r2SCAN+rVV10 predicts that YPSe3S in P-1, triclinic has a B0 of 24 GPa.

r2SCAN meta-GGA gives SrPd3P2 in C2/m, monoclinic a B0 of 116 GPa.

r2SCAN+D4 predicts that hexagonal GeSb2Te4 in R-3m has a B0 of 31 GPa.

r2SCAN meta-GGA predicts that Ti2NiB2 in Cmmm, orthorhombic has a B0 of 214 GPa.